First-principles data

Task: estimate the r2SCAN meta-GGA result for Sr6HoSc(BO3)6 [R-3] (remark: 4f moments left out).
Answer: net moment 0.00 μB per formula unit

Q: What does r2SCAN meta-GGA give for RbNiGa4As2 [R-3m]?
A: The net moment is 0.00 μB per formula unit.

Task: estimate the r2SCAN meta-GGA result for hexagonal LuTc2 [P6_3/mmc].
Answer: net magnetic moment per formula unit 0.00 μB

Q: What does r2SCAN meta-GGA give for hexagonal BaGaGe [P6_3/mmc]?
A: The magnetic moment is 0.00 μB per formula unit.

Task: estimate the DFT (PBEsol) result for tetragonal ScFeCo2C [P4/mmm] (remark: other calculations of this phase find no net moment).
Answer: total spin moment 0.99 μB/formula unit

Task: estimate the r2SCAN meta-GGA result for V21C20H [C2/m].
Answer: net magnetic moment 0.00 μB per formula unit

Q: What does r2SCAN meta-GGA give for trigonal Co2Hf2NbN5 [P-3m1] (remark: the magnetic order is undecided)?
A: The magnetic moment is 4.0 μB/formula unit.

Task: estimate the r2SCAN+rVV10 result for monoclinic Tl3TmTe6 [C2/m] (remark: 4f moments left out).
Answer: magnetic moment 0.00 μB/formula unit